LaScHf2N4 (R-3m) by r2SCAN meta-GGA -> unit cell volume (hexagonal axes) 308.9 Å³, number of atoms in the cell 24
rhombohedral GaAl2B2As5 (No. 160) by N12 -> unit cell volume (hexagonal axes) 561.9 Å³, number of formula units Z 3
rhombohedral CoNi3Cu4 (No. 160) by MACE-MPA-0 (machine-learned potential) -> unit cell volume (hexagonal axes) 273.1 Å³, number of formula units Z 3, volume per atom 11.38 Å³
tetragonal TiFeCoZn (No. 115) by r2SCAN meta-GGA -> unit cell volume (Z = 4) 202.4 Å³
orthorhombic NbW2CoAl2 (No. 51) by DFT (PBEsol) -> unit cell volume (12 atoms) 174.4 Å³
orthorhombic TaCuGa (No. 63) by r2SCAN meta-GGA -> unit cell volume 340.3 Å³, number of atoms in the cell 24, volume per atom 14.18 Å³
trigonal YGeTaO6 (No. 149) by HSE06 hybrid DFT -> unit cell volume 109.1 Å³, number of formula units Z 1
cubic NiZnAs (No. 216) by r2SCAN meta-GGA -> unit cell volume 177.3 Å³, number of atoms in the cell 12
trigonal In2F (No. 164) by DFT (PBEsol) -> unit cell volume (Z = 1) 60.11 Å³
In2VO5 (Pna21) by r²SCAN+U -> unit cell volume (32 atoms) 374.7 Å³
BaLa2ZnO5 (I4/mcm) by r²SCAN0 -> unit cell volume (Z = 4) 546.1 Å³
SiCO4 (Cc) by DFT (PBE) -> unit cell volume (Z = 4) 299.4 Å³, volume per atom 12.48 Å³
rhombohedral Sb9Te (No. 166) by r²SCAN+D4 -> unit cell volume (hexagonal axes) 3743 Å³, number of formula units Z 12
BSb3N (P-3) by r2SCAN meta-GGA -> unit cell volume (60 atoms) 1390 Å³
InGa3Sb4 (Pm) by DFT (PBE) -> unit cell volume 252.7 Å³, number of formula units Z 1
monoclinic RuPt2Al3 (No. 10) by r2SCAN meta-GGA -> unit cell volume (6 atoms) 83.08 Å³, volume per atom 13.85 Å³